DFT results

crystal & symmetry & theory & cell volume (Z = 2) [Å³] & volume per atom [Å³] \\
\hline
orthorhombic Ti6CoIr5 & Cmmm & r²SCAN & 351.8 & 14.66 \\